Crystal	Space group	Method	Remark	Result
tetragonal Sr2TiSnO6 (strontium titanium tin oxide)	I4/m	PET-OMat-S (machine-learned potential)	-	unit cell volume (Z = 2) 259.9 Å³; volume per atom 12.99 Å³
tetragonal Y-Lu-Au compound YLu2Au3	P4/mmm	rev-vdW-DF2	-	unit cell volume 131.4 Å³; number of formula units Z 1
trigonal ordered CdS0.5Se0.5	P3m1	Stillinger-Weber (force field)	-	unit cell volume 209.8 Å³; number of atoms in the cell 8
tetragonal ordered ZrW0.5Mo0.5	P4mm	MACE-MPA-0 (machine-learned potential)	-	unit cell volume (4 atoms) 76.83 Å³; volume per atom 19.21 Å³
tetragonal FeSe (iron selenide)	I-4m2	r2SCAN+rVV10	-	unit cell volume (4 atoms) 87.96 Å³
orthorhombic Sr-Ni-Cu compound Sr2NiCu3	Fmmm	DFT (r2SCAN)	-	unit cell volume 1028 Å³; number of atoms in the cell 48
trigonal TiMoN2 (titanium molybdenum nitride)	P-3m1	DFT (r2SCAN)	-	unit cell volume (4 atoms) 39.34 Å³
trigonal VSnAsO6	P312	MACE-MPA-0 (machine-learned potential)	not the ground state	unit cell volume (Z = 1) 99.67 Å³
Ca3Sb	P63/mmc	DFT (PBE)	-	unit cell volume 252.0 Å³; number of atoms in the cell 8
rhombohedral Th3N4 (thorium nitride)	R-3m	rev-vdW-DF2	-	unit cell volume (hexagonal axes, Z = 3) 353.6 Å³; volume per atom 16.84 Å³
cubic ordered Si0.75Sn0.25	Pm-3m	rev-vdW-DF2	-	unit cell volume 74.55 Å³; number of atoms in the cell 4; volume per atom 18.64 Å³
tetragonal Sc-Pt-Ga compound Sc4PtGa3	I4/mmm	DFT (r2SCAN)	-	unit cell volume (16 atoms) 293.4 Å³
Mn2NiAl3	P4/mmm	SevenNet-0 (machine-learned potential)	-	unit cell volume 77.13 Å³; number of formula units Z 1; volume per atom 12.85 Å³
trigonal Al2TeO6	P321	DFT (r2SCAN)	-	unit cell volume (Z = 3) 259.2 Å³; volume per atom 9.600 Å³
MoP	P-6m2	LAK	-	unit cell volume 29.52 Å³; number of formula units Z 1
rhombohedral Ba2NiGe (barium nickel germanide)	R3m	hybrid DFT (HSE06)	-	unit cell volume (hexagonal axes, 12 atoms) 444.7 Å³